Computed values

r2SCAN predicts that Mg<sub>4</sub>ScY (F-43m) has an energy above hull of 29 meV/atom, a cohesive energy of 2.55 eV/atom, a states at Fermi level of 1.00 per eV per atom, an unenhanced Sommerfeld coefficient of 14.16 mJ/(mol K²) and a density of 2.58 g/cm³. PBEsol+DMFT predicts that MoGeO2 (R-3m) has an electronic heat capacity coefficient γ of 3.308 mJ/(mol K²). r²SCAN+rVV10 predicts that Bi<sub>6</sub>Y<sub>5</sub>Ca (C2/m) has an energy above hull of 14 meV/atom, a cohesive energy of 4.36 eV/atom, a states at Fermi level of 0.20 per eV per atom, an unenhanced Sommerfeld coefficient of 5.8 mJ/(mol K²), a density of 7.64 g/cm³ and a formation energy with spin-orbit coupling of -1.092 eV/atom. harmonic phonons (r²SCAN, with PBEsol+U's Born charges) gives Cr<sub>3</sub>Mg<sub>16</sub>S<sub>19</sub> (R3) a ratio of the lowest phonon gap's upper edge to its lower (1 if there is no gap) by r2SCAN of 1, a zero-point energy by r2SCAN of 41.3 meV per atom, a vibrational entropy at 298 K by r2SCAN of 980 J/(mol K) and a harmonic heat capacity at 298 K by r2SCAN of 855 J/(mol K). r2SCAN gives RhAgNaF<sub>6</sub> (P4<sub>2</sub>nm) an energy above hull of 0.0 meV/atom, a cohesive energy of 3.59 eV/atom, a states at Fermi level of 0.34 per eV per atom, an unenhanced Sommerfeld coefficient of 7.20 mJ/(mol K²) and a density of 4.57 g/cm³. r2SCAN gives TiYC<sub>2</sub> (P6<sub>3</sub>/mmc) an energy above hull of 68 meV/atom, a cohesive energy of 6.66 eV/atom, a states at Fermi level of 0.33 per eV per atom, an unenhanced Sommerfeld coefficient of 3.08 mJ/(mol K²) and a density of 5.17 g/cm³. r2SCAN gives RhNi<sub>6</sub>Co<sub>2</sub> (C2/m) an energy above hull of 18 meV/atom, a cohesive energy of 4.75 eV/atom, a states at Fermi level of 0.93 per eV per atom, an unenhanced Sommerfeld coefficient of 19.80 mJ/(mol K²) and a density of 9.58 g/cm³. PET-OMat, harmonic, at constant volume, on a structure that the potential relaxed and DFT didn't gives Ni<sub>2</sub>CoTiSb<sub>4</sub> (P-3m1) a harmonic heat capacity at 298 K by a learned potential of 189.6 J/(mol K). r2SCAN gives Ti<sub>2</sub>Ba<sub>3</sub>O<sub>7</sub> (Fmm2) an isochoric heat capacity (50 K) of 47 J/(mol K), an isochoric heat capacity (100 K) of 116 J/(mol K), an isochoric heat capacity (200 K) of 206 J/(mol K), an isochoric heat capacity (298 K) of 246 J/(mol K), an isochoric heat capacity (600 K) of 283 J/(mol K) and an isochoric heat capacity (1000 K) of 294 J/(mol K). r2SCAN gives AuPd<sub>2</sub>La (P4/mmm) an energy above hull of 76 meV/atom, a cohesive energy of 4.63 eV/atom, a states at Fermi level of 0.23 per eV per atom, an unenhanced Sommerfeld coefficient of 2.16 mJ/(mol K²), a density of 11.66 g/cm³ and a formation energy with spin-orbit coupling of -0.743 eV/atom. r2SCAN predicts that Y4Mg3Co (P4/mmm) has an energy above hull of 6 meV/atom, a cohesive energy of 3.40 eV/atom, a states at Fermi level of 0.70 per eV per atom, an unenhanced Sommerfeld coefficient of 13.12 mJ/(mol K²) and a density of 3.94 g/cm³. r2SCAN predicts that Ni<sub>2</sub>MgPr<sub>2</sub> (P4/mbm) has an energy above hull of 0.0 meV/atom, a states at Fermi level of 0.66 per eV per atom, an unenhanced Sommerfeld coefficient of 7.85 mJ/(mol K²) and a density of 6.34 g/cm³. r2SCAN gives CsMn(CN)3 (Fm-3m) an energy above hull of 95 meV/atom, a cohesive energy of 5.38 eV/atom, a states at Fermi level of 0.20 per eV per atom, an unenhanced Sommerfeld coefficient of 3.68 mJ/(mol K²) and a density of 3.48 g/cm³. Experiment gives Mn3AlC (Pm-3m) a heat capacity of 124.4 J/(mol K) (305.15 K). PBEsol, quasi-harmonic to first order, at constant pressure, with the electrons' part, if any gives Mn3AlC (Pm-3m) a heat capacity at constant pressure at 300 K by PBEsol of 103.5 J/(mol K). r2SCAN gives Hf–Cu glass (60 at.% Hf and 40 at.% Cu) (remark: a learned potential made the glass) a vibrational entropy at 300 K of 4.96 k_B per atom and a zero-point energy of 23.3 meV/atom. r2SCAN predicts that Bi<sub>2</sub>AgO<sub>4</sub> (P4/ncc) has an isochoric heat capacity (50 K) of 43.4 J/(mol K), an isochoric heat capacity (100 K) of 79.8 J/(mol K), an isochoric heat capacity (200 K) of 126.0 J/(mol K), an isochoric heat capacity (298 K) of 147.7 J/(mol K), an isochoric heat capacity (600 K) of 166.6 J/(mol K) and an isochoric heat capacity (1000 K) of 171.5 J/(mol K).